formula & symmetry & method & result & experimental value \\
\hline
CsAuF6 & R-3 & r2SCAN+rVV10 & calculated density 5.49 g/cc; energy relative to competing phases -155 meV per atom; cohesive energy (E$_{coh}$) 2.99 eV atom⁻¹ & - \\
LaTm$_3$S$_6$ & P2$_1$/m, #11 & DFT-r2SCAN & calculated density 6.00 g/cc; energy relative to competing phases -10 meV per atom & - \\
K$_6$HgTe$_4$ & P6$_3$mc, #186 & r2SCAN+rVV10 & calculated density 3.65 g/cc; energy relative to competing phases -27 meV per atom; cohesive energy (E$_{coh}$) 2.57 eV atom⁻¹ & - \\
InPS$_4$ & I$\bar{4}$, #82 & optB86b-vdW & calculated density 3.14 g/cc; energy relative to competing phases 1 meV per atom & density = 3.16 g/cm³ (tetragonal) \\
SrGdPt2As2 & P-3m1 & DFT-r2SCAN & calculated density 9.79 g/cc; energy relative to competing phases -12 meV per atom; cohesive energy (E$_{coh}$) 5.09 eV atom⁻¹; N(E$_F$) 0.22 per eV per atom & - \\
Pb2AlCl7 & Pmn21 & r2SCAN+rVV10 & calculated density 4.02 g/cc; cohesive energy (E$_{coh}$) 3.51 eV atom⁻¹ & - \\
Cs$_3$AgC$_4$ & I$\bar{4}$m2, #119 & DFT-PBEsol & calculated density 3.80 g/cc & - \\
LiMgHgIn & F$\bar{4}$3m, #216 & DFT-r2SCAN & calculated density 7.21 g/cc; energy relative to competing phases 92 meV per atom; cohesive energy (E$_{coh}$) 1.75 eV atom⁻¹; N(E$_F$) 0.21 per eV per atom & - \\
Ag$_3$CrO$_4$Cl & P4/nmm, #129 & DFT-r2SCAN & calculated density 5.54 g/cc; energy relative to competing phases 3 meV per atom; cohesive energy (E$_{coh}$) 3.80 eV atom⁻¹ & - \\
Cs$_2$PdH$_4$ & P4$_2$/mnm, #136 & r2SCAN+rVV10 & calculated density 3.79 g/cc; energy relative to competing phases -23 meV per atom; cohesive energy (E$_{coh}$) 2.54 eV atom⁻¹ & - \\
low kalsilite (KAlSiO$_4$) & - & DFT-r2SCAN & calculated density 2.61 g/cc; energy relative to competing phases -52 meV per atom; cohesive energy (E$_{coh}$) 5.95 eV atom⁻¹ & density = 2.61 g/cm³ (kalsilite, hexagonal, specific gravity of mineral) \\
CaMgPH & P3m1, #156 & DFT-r2SCAN & calculated density 2.11 g/cc; energy relative to competing phases 95 meV per atom; cohesive energy (E$_{coh}$) 3.25 eV atom⁻¹ & - \\